First-principles data

Compound  Symmetry  Method  Result
AlB₂As₃  P6₃mc, No. 186  PBEsol  volume of the unit cell (Z = 2) 197.5 Å³
LaCePr₂N₄  P2/m, No. 10  r2SCAN  unit cell volume 140.2 Å³; number of atoms in the cell 8
Ti₂Cu₂Co₂ZnAl  P-4m2, No. 115  SevenNet-0 (machine-learned potential)  volume of the unit cell 101.9 Å³; number of atoms in the cell 8
AgTlSTe  I2₁2₁2₁, No. 24  PBEsol  unit cell volume (Z = 4) 465.7 Å³
silicon(IV) oxide  Ibam, No. 72  r2SCAN  volume of the unit cell 465.8 Å³; number of formula units Z 12
CdZnGe2As4  I-4  r2SCAN  conventional cell volume 381.2 Å³; number of formula units Z 2
barium yttrium oxide  Cmcm, No. 63  r2SCAN  unit cell volume 442.4 Å³; number of formula units Z 4; volume per atom 15.80 Å³
Co6ZrSiGe5  P-6m2  PET-OMat-S (machine-learned potential)  volume of the conventional unit cell 169.8 Å³; number of formula units Z 1
Mo₆Ag  Fmmm, No. 69  r2SCAN  cell volume V (28 atoms) 443.6 Å³; volume per atom 15.84 Å³
Pu2ZnGa3  R-3m  PET-OMat-S (machine-learned potential)  conventional cell volume (hexagonal axes) 347.1 Å³; number of formula units Z 3
NiAs-type platinum monobismuthide  -  PET-OMat-S (machine-learned potential)  cell volume (Z = 2) 95.21 Å³
WC-type molybdenum monophosphide  -  r²SCAN+rVV10  cell volume 28.70 Å³; number of formula units Z 1
Mg₈ZnN₆  P6₃/mcm, No. 193  HSE06  volume of the conventional unit cell (Z = 2) 371.4 Å³
HfTaW₂C  P4/mmm, No. 123  PBEsol  unit cell volume 75.50 Å³; number of formula units Z 1; volume per atom 15.10 Å³
InAlGa3Sb5  Cm  r2SCAN  unit cell volume 604.0 Å³; number of formula units Z 2
AuSbTe  Pnma, No. 62  r2SCAN  unit cell volume 349.9 Å³; number of atoms in the cell 12
Ta₅WMo₆  Immm, No. 71  PBEsol  cell volume 388.1 Å³; number of atoms in the cell 24
CaPt2Zn3  P6/mmm  PET-MAD-S 1.6 (machine-learned potential)  conventional cell volume 104.6 Å³; number of formula units Z 1
Ti₄CoPd  P4/mmm, No. 123  r²SCAN+rVV10  unit cell volume (Z = 1) 90.12 Å³; volume per atom 15.02 Å³
YScGa2O6  R3  MACE-MPA-0 (machine-learned potential)  unit cell volume (hexagonal axes) 349.8 Å³; number of formula units Z 3
NaMoS3  Pm-3m  PET-MAD-S 1.6 (machine-learned potential)  unit-cell volume 106.7 Å³; number of formula units Z 1
KBaVS₄  P2₁/m, No. 11  PBE  unit cell volume (Z = 2) 415.9 Å³
Ti₄Mo  R-3m, No. 166  MACE-MPA-0 (machine-learned potential)  unit-cell volume (hexagonal axes) 248.8 Å³; number of atoms in the cell 15
HfCd₂  Fd-3m, No. 227  vdW-DF-C09  unit cell volume (24 atoms) 485.5 Å³
Al₃N₂P  P3m1, No. 156  rev-vdW-DF2  unit cell volume 80.83 Å³; number of atoms in the cell 6; volume per atom 13.47 Å³
LaY₃Hf₃ZrO₁₄  R-3m, No. 166  PBEsol  volume of the unit cell (hexagonal axes, Z = 3) 862.6 Å³
CH3O3PPb  R-3  r²SCAN+rVV10  cell volume V (hexagonal axes, 162 atoms) 2270 Å³
ZrHf2S2Se4  P3m1  HSE06+D3(BJ)  conventional cell volume (9 atoms) 206.0 Å³
sodium metagallate  R-3m, No. 166  r2SCAN  unit-cell volume (hexagonal axes) 122.4 Å³; number of formula units Z 3; volume per atom 10.20 Å³
PbSi₃  Pmmn, No. 59  r2SCAN  unit cell volume (8 atoms) 194.6 Å³; volume per atom 24.32 Å³
RbFeSiO₄  I-4, No. 82  r²SCAN+U  unit cell volume 239.3 Å³; number of formula units Z 2
Mg₃Zn₃Al₄N₈  C2, No. 5  r2SCAN  unit cell volume 401.5 Å³; number of atoms in the cell 36